With r²SCAN, we obtain for cubic BN a cell volume V (Z = 4) of 47.17 Å³ and a volume per atom of 5.897 Å³. Calculations on CrPt3Se8 (space group C2/m) with rev-vdW-DF2 yield a unit cell volume of 494.1 Å³, a number of atoms in the cell of 24 and a volume per atom of 20.59 Å³. With r²SCAN, we obtain for Sc4MnRu5 (space group P4/mmm) a unit cell volume of 157.0 Å³ and a number of formula units Z of 1. With rev-vdW-DF2, we obtain for GeS2 (space group P4_2/nmc) a cell volume of 133.1 Å³ and a number of atoms in the cell of 6. Calculations on CaSn3Te4 (space group Pm-3m) with LDA yield a volume of the conventional unit cell (8 atoms) of 247.2 Å³ and a volume per atom of 30.90 Å³. With r²SCAN, we obtain for simple cubic Sn a unit-cell volume (1 atom) of 28.53 Å³. With SevenNet-0 (machine-learned potential), we obtain for Sc3IrRhSn (space group I4/mmm) a cell volume V of 455.8 Å³ and a number of atoms in the cell of 24. Calculations on MgCdSeTe (space group R3m) with rMS-RPBEl yield a unit cell volume (hexagonal axes) of 379.1 Å³, a number of formula units Z of 3 and a volume per atom of 31.59 Å³.